Computed values

- ZnSr<sub>2</sub>P<sub>2</sub> [Pmmn, no. 59]: r2SCAN+rVV10 unit cell volume 249.4 Å³, number of formula units Z 2
- Y<sub>3</sub>SbO<sub>6</sub> [R-3, no. 148]: vdW-DF2 unit-cell volume (hexagonal axes) 970.9 Å³, number of atoms in the cell 60
- AuK<sub>3</sub>Si<sub>4</sub> [Pmmn, no. 59]: PBE volume of the unit cell 478.7 Å³, number of formula units Z 2
- ZnMgSi<sub>2</sub>O<sub>6</sub> [R3, no. 146]: LDA cell volume V (hexagonal axes) 261.0 Å³, number of formula units Z 3
- NbScCa<sub>2</sub>O<sub>6</sub> [P4/mmm, no. 123]: PBEsol unit cell volume 127.1 Å³, number of atoms in the cell 10
- AsF [P3<sub>1</sub>, no. 144]: r2SCAN+rVV10 cell volume V 116.2 Å³, number of formula units Z 3, volume per atom 19.37 Å³
- RhNiCo<sub>2</sub> [I-4, no. 82]: r²SCAN cell volume V (32 atoms) 373.4 Å³, volume per atom 11.67 Å³
- Ca2(BO3)Cl [P21/c]: r²SCAN cell volume V (28 atoms) 416.6 Å³
- SnHgNa<sub>2</sub>Se<sub>4</sub> [I-4, no. 82]: r2SCAN+rVV10 unit cell volume 477.4 Å³, number of formula units Z 2
- Cu<sub>2</sub>Y<sub>2</sub>Sn<sub>2</sub>As<sub>3</sub>P [Cm, no. 8]: HSE06 volume of the unit cell 457.5 Å³, number of atoms in the cell 20, volume per atom 22.87 Å³
- Eu<sub>2</sub>AsO<sub>7</sub>C [P-1, no. 2]: r²SCAN unit cell volume (Z = 2) 283.6 Å³
- NpBa<sub>2</sub>Rb<sub>3</sub>O<sub>6</sub> [C2/m, no. 12]: r²SCAN cell volume V (24 atoms) 488.4 Å³
- VSrAsO<sub>6</sub> [P312, no. 149]: r2SCAN+rVV10 volume of the conventional unit cell (Z = 1) 112.6 Å³
- HfSi<sub>6</sub>C<sub>7</sub> [Imm2, no. 44]: PBEsol volume of the unit cell 308.5 Å³, number of atoms in the cell 28
- Mg3MoO6 [R3]: vdW-DF-cx cell volume V (hexagonal axes, Z = 3) 317.4 Å³, volume per atom 10.58 Å³
- TiCsGeI<sub>6</sub> [C2, no. 5]: r2SCAN+U+rVV10 unit cell volume 824.8 Å³, number of formula units Z 2
- MgTi4Ag2Zn [R-3m]: HSE06 (remark: doubtful) unit-cell volume (hexagonal axes) 419.6 Å³, number of atoms in the cell 24
- tetragonal MoB: PBEsol unit cell volume (Z = 8) 162.5 Å³
- Hf<sub>2</sub>LaKO<sub>6</sub> [Fm-3m, no. 225]: MACE-MPA-0 (machine-learned potential) cell volume V (Z = 4) 560.7 Å³
- Si5GeP8 [Pm]: PBE volume of the unit cell 289.7 Å³, number of atoms in the cell 14
- In<sub>2</sub>AuTi [P4/mmm, no. 123]: r²SCAN unit cell volume 77.12 Å³, number of atoms in the cell 4
- Y<sub>4</sub>SiGeTe<sub>2</sub> [P2/m, no. 10]: PET-OMAD-S (machine-learned potential) volume of the unit cell 211.7 Å³, number of atoms in the cell 8, volume per atom 26.46 Å³
- Heusler FeCo<sub>2</sub>Ge [Fm-3m, no. 225]: vdW-DF3-opt2 cell volume V 184.2 Å³, number of formula units Z 4
- Pd<sub>5</sub>SbSe [P4/mmm, no. 123]: r²SCAN cell volume V 118.0 Å³, number of formula units Z 1
- Zr<sub>2</sub>HfN<sub>2</sub> [Immm, no. 71]: r²SCAN unit cell volume (Z = 2) 144.1 Å³
- ZnCu<sub>2</sub>Sc [Fm-3m, no. 225]: TM volume of the conventional unit cell (Z = 4) 227.0 Å³
- In<sub>2</sub>YN<sub>3</sub> [P-3m1, no. 164]: WC cell volume V (6 atoms) 80.03 Å³
- Sr<sub>2</sub>Ca<sub>2</sub>Zn<sub>2</sub>P<sub>2</sub>BiSb [Cm, no. 8]: HSE06 cell volume V (20 atoms) 542.3 Å³
- Ni4GaGe [Pmc21]: r²SCAN conventional cell volume 137.3 Å³, number of atoms in the cell 12
- Sr2TiSnO6 [P4/m]: MACE-MPA-0 (machine-learned potential) unit cell volume (10 atoms) 129.4 Å³
- Mo<sub>2</sub>TiSiN<sub>2</sub> [P4mm, no. 99]: r²SCAN conventional cell volume (6 atoms) 72.44 Å³
- AgBSe<sub>2</sub> [I-42d, no. 122]: PBEsol+D3(BJ) cell volume (16 atoms) 288.8 Å³